{"formula": "Pb₂GaSbO₆", "sg": "P4/mmm", "xc": "PET-MAD-S 1.6 (machine-learned potential)", "unit cell volume [Å³]": 125.7, "number of atoms in the cell": 10}
{"formula": "Ca₄Mg₄Sn₃Ge", "sg": "I4mm", "xc": "DFT (PBEsol)", "unit cell volume (24 atoms) [Å³]": 622.6}
{"formula": "TaNb₃", "sg": "Cmcm", "xc": "r2SCAN meta-GGA", "unit cell volume (16 atoms) [Å³]": 288.2}
{"formula": "Ta₄GeB", "sg": "P4/mcc", "xc": "r2SCAN meta-GGA", "unit cell volume (Z = 2) [Å³]": 181.6}
{"formula": "B2 NiTi", "xc": "MACE-MPA-0 (machine-learned potential)", "unit cell volume (Z = 1) [Å³]": 27.45}
{"formula": "SrPd₂Zn₂", "sg": "I4/mmm", "xc": "r2SCAN meta-GGA", "unit cell volume (10 atoms) [Å³]": 199.1}
{"formula": "BeZnSe₂", "sg": "P3m1", "xc": "DFT (PBE)", "unit cell volume [Å³]": 81.85, "number of formula units Z": 1}
{"formula": "TiAl₂", "sg": "P2₁/m", "xc": "r2SCAN meta-GGA", "unit cell volume [Å³]": 95.82, "number of atoms in the cell": 6}
{"formula": "Ta2W2Mo3", "sg": "C2/m", "xc": "EAM (force field)", "unit cell volume (14 atoms) [Å³]": 228.2}
{"formula": "BaHgPb", "sg": "P63/mmc", "xc": "DFT (PBEsol)", "unit cell volume [Å³]": 201.3, "number of atoms in the cell": 6}
{"formula": "Ga₂AlBN₄", "sg": "R3m", "xc": "HSE06 hybrid DFT", "unit cell volume (hexagonal axes, 24 atoms) [Å³]": 234.0}
{"formula": "MnV₄S₈", "sg": "F4̄3m", "xc": "r2SCAN meta-GGA", "unit cell volume [Å³]": 950.0, "number of atoms in the cell": 52}
{"formula": "Pt2B2N", "sg": "I4/mmm", "xc": "DFT (PBE)", "unit cell volume (10 atoms) [Å³]": 145.3}
{"formula": "Cs2TlSbCl6", "sg": "Fm-3m", "xc": "r2SCAN+rVV10", "unit cell volume [Å³]": 1402, "number of formula units Z": 4, "volume per atom [Å³]": 35.06}
{"formula": "K₂VTe₃O₁₂", "sg": "R3̄m", "xc": "r2SCAN+rVV10", "unit cell volume (hexagonal axes) [Å³]": 751.1, "number of atoms in the cell": 54}
{"formula": "CSe2", "sg": "I-42d", "xc": "HSE06 hybrid DFT", "unit cell volume [Å³]": 228.8, "number of formula units Z": 4, "volume per atom [Å³]": 19.07}